compound, space group, case, method, remark, result, measured
Ag4(SO4)Te, P213, -, HSE06, -, calculated least direct gap 1.89 eV; calculated band gap with spin-orbit coupling 1.74 eV; calculated least direct gap with spin-orbit coupling 1.81 eV, -
B2 VRu, -, "(110) surface, 16.8 Å thick", r²SCAN+SOC, -, surface energy 2.4 J/m², -
CaBe31Te32, P-43m, -, r²SCAN, -, formation energy -0.5 eV per atom, -
MgZrNi2, Amm2, -, SevenNet-0 (machine-learned potential), -, bulk modulus 117 GPa, -
K4Ca4Mn8Sn3Sb5, P4mm, -, r²SCAN, -, magnetic moment 0.0 μB per atom, -
sinoite (disilicon dinitride oxide), -, H(i)-N(O), HSE06, shallow levels aren't counted, highest stable charge 1 e; lowest stable charge -2 e, -
Ti2CoAl3, R-3m, in the Ti2AgAl3 lattice, LDA, -, calculated band gap 0.0 eV, -
Ce5P4S, Immm, -, GGA-PBEsol, -, calculated band gap 0.0 eV, -
Y3CuAu3, Imm2, -, r²SCAN, -, formation energy -0.8 eV per atom, -
CeCuOTe, P21/m, -, HSE06, -, calculated band gap 2.1 eV, -
"Al0.375Ga0.625As0.0625Sb0.9375–In0.875Al0.125As heterointerface, pseudomorphic on InP(001)", -, -, HSE06 + SOC, -, electron barrier from the first layer into the second -0.935 eV; hole barrier from the first layer into the second 0.628 eV; calculated first layer's gap 0.907 eV; calculated second layer's gap 0.600 eV, -
cubic yttria, Ia-3, V(O)-Al(Y), r²SCAN, -, binding energy (positive if they attract) (Al_Y(0) + v_O(+2) → Al_Y–v_O(+2)) 1.16 eV; binding energy (positive if they attract) (Al_Y(0) + v_O(+1) → Al_Y–v_O(+1)) 0.69 eV; binding energy (positive if they attract) (Al_Y(0) + v_O(0) → Al_Y–v_O(0)) 0.38 eV; binding energy (positive if they attract) (Al_Y(-1) + v_O(0) → Al_Y–v_O(-1)) 0.49 eV; binding energy (positive if they attract) (Al_Y(-1) + v_O(-1) → Al_Y–v_O(-2)) 0.42 eV, -
SrI2, Pnma, -, r²SCAN, -, r2SCAN gap without the coupling 4.20 eV, -
BaTiTeO6, P312, free holes, HSE06 + SOC, -, Seebeck coefficient at 600 K (doping 1e+18 per cm³) 789 μV/K; Seebeck coefficient at 600 K (doping 1e+19 per cm³) 591 μV/K; Seebeck coefficient at 600 K (doping 1e+20 per cm³) 393 μV/K; Seebeck coefficient at 600 K (doping 1e+21 per cm³) 200 μV/K, -
MnV(PO4)2F2, P-1, -, r²SCAN+U, -, largest spin moment within a sphere 3.34 μB, -
CeTbAgS4, Imma, -, r²SCAN+rVV10, -, volume 25 Å³ per atom, -
VWMo14, Cmmm, -, r²SCAN, -, colour CIELAB (L*) 81; colour CIELAB (a*) 1; colour CIELAB (b*) 0.00; colour CIELAB (C*) 1, -
Sr3In2Al2, Immm, -, r²SCAN, -, volume 33 Å³ per atom, -
BaSr2CaNi, P4/mmm, -, r²SCAN, -, states at the Fermi level 0.68 per eV per atom, -
Cr2NiPd9, P4/mmm, -, r²SCAN, "metallic, and in good metals electrons carry most of the heat", bulk over shear modulus 2.86; longitudinal sound speed 4.87 km/s; transverse sound speed 2.38 km/s; mean sound speed 2.67 km/s; Debye temperature 326 K; minimum lattice thermal conductivity 0.90 W/(m K), -
Ta2Si, I4/mcm, -, r²SCAN-L, -, volume 16 Å³ per atom, -
2H-chromium disulfide, -, -, r²SCAN+rVV10, -, nearest neighbours (Cr–S) 2.31 Å, -
arsenene/SnSe heterobilayer, -, -, r²SCAN+rVV10, -, binding energy 19.5 meV/Å²; spacing 3.29 Å; interface dipole 0.0485 eV, -
Ag2SnSe3, Imm2, "point defect Se(i), under the most favorable growth conditions for the defect", r²SCAN+rVV10 with HSE06 band edges, further charges may be stable, formation energy with Fermi level at valence band top (charge 0) 0.98 eV, -
ordered Ge0.1875Si0.8125, P1, -, r²SCAN with HSE06 band edges, -, p type limit above valence band -1.40 eV; n type limit below conduction band -1.15 eV, -
Y2MnGe3, Pmm2, -, r²SCAN, -, field gradient Vzz (Mn) 3.86 ×10²¹ V/m²; field gradient's asymmetry (Mn) 0.17; quadrupole coupling size (Mn) 30.8 MHz; highest NQR line (Mn) 9.20 MHz, -
ScIrO4, P21/c, "(001) surface, 7.0 Å thick", HSE06, -, calculated smallest direct gap 0.565 eV, -
double perovskite strontium copper tellurate, -, -, r²SCAN, -, highest mode slope 6.0 cm-1/GPa; highest mode Gruneisen parameter 1.09; least Gruneisen parameter of modes from 50 cm-1 0.58; bulk modulus 129 GPa, -
CsCdCl2Br, P4/mmm, "neutral point defect V(Br), 40-atom simulation cell", r²SCAN, -, mean outward shift of the defect site's first shell of neighbours 0.062 Å; largest shift of a host atom 0.306 Å, -
Ag2PbBr4, C2/m, -, HSE06, without LO-TO splitting, highest zone-center phonon 152 cm⁻¹, -
Na3Ag5F8, R-3m, -, r²SCAN shifted to the HSE06 gap, -, calculated onset above band gap 1.57 eV; onset of direct absorption at 10 per μm 5.36 eV; direct absorption at 589 nm 0.018 per μm; efficiency of an ideal solar cell 0.5 μm thick by direct absorption 2.0 %, -
CdO, P63mc, -, r²SCAN, -, electron mass (in the ab plane) 0.054 m_e; electron mass (along c) 0.069 m_e, CdO (Fm-3m): electron mass = 0.2 m_e (300 K)